Simulation summary

Task: estimate the HSE06 with spin–orbit coupling result for electron carriers in hexagonal ThRh₂ [#194].
Answer: thermoelectric power at 300 K and a carrier density of 1e+18 cm⁻³ 1 μV/K, thermoelectric power at 300 K and a carrier density of 1e+19 cm⁻³ 1 μV/K, thermoelectric power at 300 K and a carrier density of 1e+20 cm⁻³ 0 μV/K and thermoelectric power at 300 K and a carrier density of 1e+21 cm⁻³ -3 μV/K

Task: estimate the r2SCAN with spin–orbit coupling result for electrons in alpha-Bi2O2(SeO3) [Aem2].
Answer: thermoelectric power at 300 K and a carrier density of 1e+18 cm⁻³ -567 μV/K, thermoelectric power at 300 K and a carrier density of 1e+19 cm⁻³ -369 μV/K, thermoelectric power at 300 K and a carrier density of 1e+20 cm⁻³ -180 μV/K and thermoelectric power at 300 K and a carrier density of 1e+21 cm⁻³ -41 μV/K

Task: estimate the r2SCAN with spin–orbit coupling result for holes in monoclinic Sr₆Se₅ [#12] (remark: The undoped crystal's own electrons and holes change the coefficient by 10 μV/K or more up to 10¹⁸ per cm³ at 300 K, up to 10²⁰ at 600 K and up to 10²⁰ at 900 K, and the second set's often at heavier doping and lower temperature too. Those values, of which some even have their sign reversed, hang on the gap, and on giving electrons and holes the same relaxation time. r2SCAN usually makes a gap too narrow. HSE06 gives these bands a gap of 0.71 eV).
Answer: thermoelectric power at 300 K and a carrier density of 1e+18 cm⁻³ 718 μV/K, thermoelectric power at 300 K and a carrier density of 1e+19 cm⁻³ 535 μV/K, thermoelectric power at 300 K and a carrier density of 1e+20 cm⁻³ 337 μV/K and thermoelectric power at 300 K and a carrier density of 1e+21 cm⁻³ 138 μV/K

Q: What does r2SCAN with spin–orbit coupling give for electrons in Ca3N2 [C2/m]?
A: The thermoelectric power at 300 K and a carrier density of 1e+18 cm⁻³ is -347 μV/K, the thermoelectric power at 300 K and a carrier density of 1e+19 cm⁻³ is -163 μV/K and the thermoelectric power at 300 K and a carrier density of 1e+20 cm⁻³ is -47 μV/K.

Task: estimate the HSE06 with spin–orbit coupling result for holes in orthorhombic Hf₂N₂S [#71].
Answer: thermoelectric power at 300 K and a carrier density of 1e+18 cm⁻³ 477 μV/K, thermoelectric power at 300 K and a carrier density of 1e+19 cm⁻³ 284 μV/K, thermoelectric power at 300 K and a carrier density of 1e+20 cm⁻³ 121 μV/K and thermoelectric power at 300 K and a carrier density of 1e+21 cm⁻³ 21 μV/K

Task: estimate the r2SCAN with spin–orbit coupling result for electron carriers in hexagonal CaAgBi [#194] (remark: The undoped crystal's own electrons and holes change the coefficient by 10 μV/K or more up to 10²⁰ per cm³ at 300 K, up to 10²¹ at 600 K and up to 10²¹ at 900 K, and the second set's often at heavier doping and lower temperature too. Those values hang on the overlap, and on giving electrons and holes the same relaxation time. r2SCAN can close a real gap. HSE06 gives these bands no gap).
Answer: thermoelectric power at 300 K and a carrier density of 1e+18 cm⁻³ -39 μV/K, thermoelectric power at 300 K and a carrier density of 1e+19 cm⁻³ -39 μV/K, thermoelectric power at 300 K and a carrier density of 1e+20 cm⁻³ -39 μV/K and thermoelectric power at 300 K and a carrier density of 1e+21 cm⁻³ -32 μV/K

Task: estimate the HSE06 with spin–orbit coupling result for holes in orthorhombic Mg₂PdO₄ [#74].
Answer: thermoelectric power at 300 K and a carrier density of 1e+18 cm⁻³ 649 μV/K, thermoelectric power at 300 K and a carrier density of 1e+19 cm⁻³ 452 μV/K, thermoelectric power at 300 K and a carrier density of 1e+20 cm⁻³ 260 μV/K and thermoelectric power at 300 K and a carrier density of 1e+21 cm⁻³ 107 μV/K

Task: estimate the HSE06 with spin–orbit coupling result for holes in orthorhombic AuInSnSe₃ [#63].
Answer: thermoelectric power at 300 K and a carrier density of 1e+18 cm⁻³ 421 μV/K, thermoelectric power at 300 K and a carrier density of 1e+19 cm⁻³ 228 μV/K, thermoelectric power at 300 K and a carrier density of 1e+20 cm⁻³ 87 μV/K and thermoelectric power at 300 K and a carrier density of 1e+21 cm⁻³ 18 μV/K

Q: What does r2SCAN with spin–orbit coupling give for holes in β-BaCu₄S₃ (remark: The undoped crystal's own electrons and holes change the coefficient by 10 μV/K or more up to 10¹⁸ per cm³ at 300 K, up to 10¹⁹ at 600 K and up to 10²⁰ at 900 K, and the second set's often at heavier doping and lower temperature too. Those values, of which some even have their sign reversed, hang on the gap, and on giving electrons and holes the same relaxation time. r2SCAN usually makes a gap too narrow. HSE06 gives these bands a gap of 0.88 eV)?
A: The thermoelectric power at 300 K and a carrier density of 1e+18 cm⁻³ is 381 μV/K, the thermoelectric power at 300 K and a carrier density of 1e+19 cm⁻³ is 267 μV/K, the thermoelectric power at 300 K and a carrier density of 1e+20 cm⁻³ is 104 μV/K and the thermoelectric power at 300 K and a carrier density of 1e+21 cm⁻³ is 29 μV/K.

Task: estimate the HSE06 with spin–orbit coupling result for electron carriers in tetragonal Zr₂NiRuSb₂ [#122].
Answer: thermoelectric power at 300 K and a carrier density of 1e+18 cm⁻³ -496 μV/K, thermoelectric power at 300 K and a carrier density of 1e+19 cm⁻³ -301 μV/K, thermoelectric power at 300 K and a carrier density of 1e+20 cm⁻³ -128 μV/K and thermoelectric power at 300 K and a carrier density of 1e+21 cm⁻³ -35 μV/K

Q: What does r2SCAN with spin–orbit coupling give for electrons in La2Ti2O7 [Cmc21]?
A: The thermoelectric power at 300 K and a carrier density of 1e+18 cm⁻³ is -588 μV/K, the thermoelectric power at 300 K and a carrier density of 1e+19 cm⁻³ is -391 μV/K, the thermoelectric power at 300 K and a carrier density of 1e+20 cm⁻³ is -203 μV/K and the thermoelectric power at 300 K and a carrier density of 1e+21 cm⁻³ is -85 μV/K.

Q: What does HSE06 with spin–orbit coupling give for electron carriers in cubic Ca₆TiO₈ [#225]?
A: The thermoelectric power at 300 K and a carrier density of 1e+18 cm⁻³ is -652 μV/K, the thermoelectric power at 300 K and a carrier density of 1e+19 cm⁻³ is -455 μV/K, the thermoelectric power at 300 K and a carrier density of 1e+20 cm⁻³ is -262 μV/K and the thermoelectric power at 300 K and a carrier density of 1e+21 cm⁻³ is -102 μV/K.

Q: What does r2SCAN with spin–orbit coupling give for holes in orthorhombic Na₅MoO₄N [#63] (remark: The holes are so heavy that they may hop rather than move in bands, which the calculation assumes)?
A: The thermoelectric power at 300 K and a carrier density of 1e+18 cm⁻³ is 751 μV/K, the thermoelectric power at 300 K and a carrier density of 1e+19 cm⁻³ is 553 μV/K, the thermoelectric power at 300 K and a carrier density of 1e+20 cm⁻³ is 356 μV/K and the thermoelectric power at 300 K and a carrier density of 1e+21 cm⁻³ is 172 μV/K.

Task: estimate the HSE06 with spin–orbit coupling result for electron carriers in orthorhombic KAuSe [#63].
Answer: thermoelectric power at 300 K and a carrier density of 1e+18 cm⁻³ -447 μV/K, thermoelectric power at 300 K and a carrier density of 1e+19 cm⁻³ -253 μV/K, thermoelectric power at 300 K and a carrier density of 1e+20 cm⁻³ -91 μV/K and thermoelectric power at 300 K and a carrier density of 1e+21 cm⁻³ -32 μV/K

Task: estimate the HSE06 with spin–orbit coupling result for holes in triclinic BiZrO₄ [#2].
Answer: thermoelectric power at 300 K and a carrier density of 1e+18 cm⁻³ 712 μV/K, thermoelectric power at 300 K and a carrier density of 1e+19 cm⁻³ 514 μV/K, thermoelectric power at 300 K and a carrier density of 1e+20 cm⁻³ 320 μV/K and thermoelectric power at 300 K and a carrier density of 1e+21 cm⁻³ 132 μV/K

Task: estimate the HSE06 with spin–orbit coupling result for electron carriers in orthorhombic SrSc₂S₄ [#62].
Answer: thermoelectric power at 300 K and a carrier density of 1e+18 cm⁻³ -444 μV/K, thermoelectric power at 300 K and a carrier density of 1e+19 cm⁻³ -251 μV/K, thermoelectric power at 300 K and a carrier density of 1e+20 cm⁻³ -92 μV/K and thermoelectric power at 300 K and a carrier density of 1e+21 cm⁻³ -26 μV/K

Q: What does r2SCAN with spin–orbit coupling give for electron carriers in tetragonal NbSiAs [#129] (remark: The undoped crystal's own electrons and holes change the coefficient by 10 μV/K or more up to 10²¹ per cm³ at 300 K, up to 10²¹ at 600 K and up to 10²¹ at 900 K, and the second set's often at heavier doping and lower temperature too. Those values, of which some even have their sign reversed, hang on the overlap, and on giving electrons and holes the same relaxation time. r2SCAN can close a real gap. HSE06 gives these bands no gap)?
A: The thermoelectric power at 300 K and a carrier density of 1e+18 cm⁻³ is 4 μV/K, the thermoelectric power at 300 K and a carrier density of 1e+19 cm⁻³ is 3 μV/K, the thermoelectric power at 300 K and a carrier density of 1e+20 cm⁻³ is -1 μV/K and the thermoelectric power at 300 K and a carrier density of 1e+21 cm⁻³ is -30 μV/K.

Q: What does HSE06 with spin–orbit coupling give for holes in luzonite-type In₀.₇₅Ga₀.₂₅As [#215]?
A: The thermoelectric power at 300 K and a carrier density of 1e+18 cm⁻³ is 448 μV/K, the thermoelectric power at 300 K and a carrier density of 1e+19 cm⁻³ is 256 μV/K, the thermoelectric power at 300 K and a carrier density of 1e+20 cm⁻³ is 101 μV/K and the thermoelectric power at 300 K and a carrier density of 1e+21 cm⁻³ is 38 μV/K.

Task: estimate the HSE06 with spin–orbit coupling result for electron carriers in monoclinic Na(CH₄ON₂)Cl·H₂O [#5].
Answer: thermoelectric power at 300 K and a carrier density of 1e+18 cm⁻³ -422 μV/K, thermoelectric power at 300 K and a carrier density of 1e+19 cm⁻³ -230 μV/K and thermoelectric power at 300 K and a carrier density of 1e+20 cm⁻³ -78 μV/K

Q: What does r2SCAN with spin–orbit coupling give for electron carriers in luzonite-type In₀.₂₅Ga₀.₇₅N?
A: The thermoelectric power at 300 K and a carrier density of 1e+18 cm⁻³ is -239 μV/K, the thermoelectric power at 300 K and a carrier density of 1e+19 cm⁻³ is -86 μV/K and the thermoelectric power at 300 K and a carrier density of 1e+20 cm⁻³ is -24 μV/K.

Task: estimate the r2SCAN with spin–orbit coupling result for electron carriers in cubic NaBa₄Bi₃O₁₂ [#229].
Answer: thermoelectric power at 300 K and a carrier density of 1e+18 cm⁻³ -351 μV/K, thermoelectric power at 300 K and a carrier density of 1e+19 cm⁻³ -167 μV/K and thermoelectric power at 300 K and a carrier density of 1e+20 cm⁻³ -48 μV/K

Q: What does HSE06 with spin–orbit coupling give for holes in tetragonal ordered CaSe₀.₂₅S₀.₇₅ [#123]?
A: The thermoelectric power at 300 K and a carrier density of 1e+18 cm⁻³ is 462 μV/K, the thermoelectric power at 300 K and a carrier density of 1e+19 cm⁻³ is 272 μV/K, the thermoelectric power at 300 K and a carrier density of 1e+20 cm⁻³ is 123 μV/K and the thermoelectric power at 300 K and a carrier density of 1e+21 cm⁻³ is 38 μV/K.

Q: What does HSE06 with spin–orbit coupling give for holes in monoclinic AgHgVO₄ [#5]?
A: The thermoelectric power at 300 K and a carrier density of 1e+18 cm⁻³ is 662 μV/K, the thermoelectric power at 300 K and a carrier density of 1e+19 cm⁻³ is 464 μV/K, the thermoelectric power at 300 K and a carrier density of 1e+20 cm⁻³ is 268 μV/K and the thermoelectric power at 300 K and a carrier density of 1e+21 cm⁻³ is 92 μV/K.

Task: estimate the HSE06 with spin–orbit coupling result for electron carriers in tetragonal Cu₃VO₄ (copper(I) vanadate) [#121].
Answer: thermoelectric power at 300 K and a carrier density of 1e+18 cm⁻³ -444 μV/K, thermoelectric power at 300 K and a carrier density of 1e+19 cm⁻³ -251 μV/K, thermoelectric power at 300 K and a carrier density of 1e+20 cm⁻³ -102 μV/K and thermoelectric power at 300 K and a carrier density of 1e+21 cm⁻³ -75 μV/K

Q: What does HSE06 with spin–orbit coupling give for electron carriers in rhombohedral YSc(BO₃)₂ [#148]?
A: The thermoelectric power at 300 K and a carrier density of 1e+18 cm⁻³ is -641 μV/K, the thermoelectric power at 300 K and a carrier density of 1e+19 cm⁻³ is -443 μV/K, the thermoelectric power at 300 K and a carrier density of 1e+20 cm⁻³ is -250 μV/K and the thermoelectric power at 300 K and a carrier density of 1e+21 cm⁻³ is -92 μV/K.

Q: What does r2SCAN with spin–orbit coupling give for holes in monoclinic RbAuCl₄ (rubidium tetrachloroaurate) [#15] (remark: The holes are so heavy that they may hop rather than move in bands, which the calculation assumes)?
A: The thermoelectric power at 300 K and a carrier density of 1e+18 cm⁻³ is 734 μV/K, the thermoelectric power at 300 K and a carrier density of 1e+19 cm⁻³ is 536 μV/K, the thermoelectric power at 300 K and a carrier density of 1e+20 cm⁻³ is 341 μV/K and the thermoelectric power at 300 K and a carrier density of 1e+21 cm⁻³ is 158 μV/K.

Task: estimate the r2SCAN with spin–orbit coupling result for electron carriers in tetragonal KAlF₄ (potassium aluminum tetrafluoride) [#123].
Answer: thermoelectric power at 300 K and a carrier density of 1e+18 cm⁻³ -417 μV/K, thermoelectric power at 300 K and a carrier density of 1e+19 cm⁻³ -225 μV/K and thermoelectric power at 300 K and a carrier density of 1e+20 cm⁻³ -75 μV/K

Task: estimate the r2SCAN with spin–orbit coupling result for holes in rhombohedral NaLuS₂ (sodium lutetium sulfide) [#166].
Answer: thermoelectric power at 300 K and a carrier density of 1e+18 cm⁻³ 511 μV/K, thermoelectric power at 300 K and a carrier density of 1e+19 cm⁻³ 318 μV/K, thermoelectric power at 300 K and a carrier density of 1e+20 cm⁻³ 160 μV/K and thermoelectric power at 300 K and a carrier density of 1e+21 cm⁻³ 72 μV/K

Q: What does HSE06 with spin–orbit coupling give for electron carriers in orthorhombic Li₂CdGeO₄ [#31]?
A: The thermoelectric power at 300 K and a carrier density of 1e+18 cm⁻³ is -368 μV/K, the thermoelectric power at 300 K and a carrier density of 1e+19 cm⁻³ is -181 μV/K and the thermoelectric power at 300 K and a carrier density of 1e+20 cm⁻³ is -53 μV/K.

Task: estimate the r2SCAN with spin–orbit coupling result for electrons in pyrochlore La2Hf2O7 [Fd-3m].
Answer: thermoelectric power at 300 K and a carrier density of 1e+18 cm⁻³ -791 μV/K, thermoelectric power at 300 K and a carrier density of 1e+19 cm⁻³ -593 μV/K, thermoelectric power at 300 K and a carrier density of 1e+20 cm⁻³ -395 μV/K and thermoelectric power at 300 K and a carrier density of 1e+21 cm⁻³ -198 μV/K

Q: What does r2SCAN with spin–orbit coupling give for electron carriers in wollastonite (calcium metasilicate) [#2]?
A: The thermoelectric power at 300 K and a carrier density of 1e+18 cm⁻³ is -404 μV/K, the thermoelectric power at 300 K and a carrier density of 1e+19 cm⁻³ is -213 μV/K and the thermoelectric power at 300 K and a carrier density of 1e+20 cm⁻³ is -68 μV/K.

Task: estimate the r2SCAN with spin–orbit coupling result for holes in trigonal Sn₃As₂S₆ [#147] (remark: The undoped crystal's own electrons and holes change the coefficient by 10 μV/K or more up to 10¹⁸ per cm³ at 600 K and up to 10¹⁹ at 900 K, and the second set's often at heavier doping and lower temperature too. Those values hang on the gap, and on giving electrons and holes the same relaxation time. r2SCAN usually makes a gap too narrow. HSE06 gives these bands a gap of 0.76 eV).
Answer: thermoelectric power at 300 K and a carrier density of 1e+18 cm⁻³ 316 μV/K, thermoelectric power at 300 K and a carrier density of 1e+19 cm⁻³ 138 μV/K and thermoelectric power at 300 K and a carrier density of 1e+20 cm⁻³ 39 μV/K